Calculated properties

Calculations on Cu3Au-type Cu3Pt (at 1.5 GPa) with PET-OMAD-S (machine-learned potential) yield a shear modulus (Hill average) of 61.73 GPa, a Young's modulus (Hill average) of 167.1 GPa, an elastic constant C11 of 233.3 GPa, an elastic constant C12 of 167.8 GPa, an elastic constant C44 of 94.29 GPa and a Poisson's ratio (Hill average) of 0.353. With GGA-PBEsol, we obtain for geikielite (MgTiO3) in R-3 a shear modulus (Hill average) of 89.95 GPa, a Young's modulus (Hill average) of 230.4 GPa, an elastic constant C11 of 331.4 GPa, an elastic constant C12 of 144.7 GPa and an elastic constant C13 of 93.49 GPa. Calculations on wurtzite AlN in P63mc with AM05 yield a shear modulus (Hill average) of 119.7 GPa, a Young's modulus (Hill average) of 299.7 GPa, an elastic constant C11 of 380.2 GPa, an elastic constant C12 of 136.5 GPa and an elastic constant C13 of 107.2 GPa. In the lab, it shows a shear modulus of 127 GPa (ceramic, hot pressed, 1% porosity), a Young's modulus of 310 GPa (hexagonal), a C11 of 410 GPa (wurtzite, 300 K), a C12 of 148.4 GPa (wurtzite) and a C13 of 99 GPa. Calculations on Al5WTaTi in P4/mmm, #123 with PET-OMAD-S (machine-learned potential) yield a shear modulus (Hill average) of 70.42 GPa, a Young's modulus (Hill average) of 179.2 GPa, an elastic constant C11 of 191.3 GPa, an elastic constant C12 of 134.9 GPa, an elastic constant C13 of 84.06 GPa and an elastic constant C33 of 196.4 GPa. With PET-MAD-S 1.6 (machine-learned potential), we obtain for HfTi2C3 in I4/mmm, #139 a shear modulus (Hill average) of 173.6 GPa, a Young's modulus (Hill average) of 413.9 GPa, an elastic constant C11 of 454.4 GPa, an elastic constant C12 of 125.7 GPa, an elastic constant C13 of 92.70 GPa and an elastic constant C33 of 486.4 GPa. With PET-MAD-S 1.6 (machine-learned potential), we obtain for Ge2SnN4 in R3m, #160 a shear modulus (Hill average) of 129.0 GPa, a Young's modulus (Hill average) of 321.6 GPa, an elastic constant C11 of 407.9 GPa, an elastic constant C12 of 127.6 GPa, an elastic constant C13 of 93.91 GPa and an elastic constant C33 of 457.9 GPa. With GGA-PBEsol, we obtain for ε-ZrH2 in I4/mmm (at 15 GPa) (remark: doubtful) a shear modulus (Hill average) of 43.94 GPa, a Young's modulus (Hill average) of 122.6 GPa, an elastic constant C44 of 46.08 GPa, a Poisson's ratio (Hill average) of 0.395, a longitudinal speed of sound in a polycrystal of 6.328 km/s and a transverse speed of sound in a polycrystal of 2.634 km/s. Calculations on ordered Ta0.5Nb0.5W in P4/mmm, #123 with MACE-MPA-0 (machine-learned potential) yield a shear modulus (Hill average) of 91.35 GPa, a Young's modulus (Hill average) of 247.5 GPa, an elastic constant C11 of 397.7 GPa, an elastic constant C12 of 263.4 GPa, an elastic constant C13 of 192.7 GPa and an elastic constant C33 of 461.5 GPa.